Simulation summary

Crystal  Space group  Method  Result
YHOSe  P21/m  WC  cell volume V (Z = 2) 130.2 Å³; volume per atom 16.27 Å³
monoclinic O1 Sb2 Se2  No. 12  r²SCAN+D4  cell volume V (Z = 4) 482.8 Å³; volume per atom 24.14 Å³
tetragonal Cd5 Sn3  No. 123  rev-vdW-DF2  cell volume V (8 atoms) 203.3 Å³; volume per atom 25.41 Å³
ScMo2B4  Immm  BEEF-vdW  cell volume V 140.8 Å³; number of atoms in the cell 14
trigonal Ba2 Mg2 O2 Se1 Te1  No. 156  SevenNet-0 (machine-learned potential)  cell volume V (Z = 1) 213.2 Å³; volume per atom 26.65 Å³
tetragonal Cd1 Hg2 S1 Te2  No. 119  vdW-DF2  cell volume V 415.6 Å³; number of atoms in the cell 12
orthorhombic In1 Pt2 Zn1  No. 25  DFT (PBEsol)  cell volume V (Z = 1) 63.16 Å³
orthorhombic Au1 Cu1  No. 59  DFT (PBEsol)  cell volume V 57.24 Å³; number of formula units Z 2
Sn3Si  P-4m2  PET-OMat-S (machine-learned potential)  cell volume V 128.8 Å³; number of formula units Z 1
monoclinic As2 Ge3 Se3  No. 4  r²SCAN+rVV10  cell volume V (48 atoms) 1238 Å³
trigonal Co1 Cu3 In4  No. 156  PET-OMat-S (machine-learned potential)  cell volume V (Z = 1) 150.5 Å³
trigonal Bi1 K3 O9 Ta2  No. 164  MACE-MPA-0 (machine-learned potential)  cell volume V (15 atoms) 207.7 Å³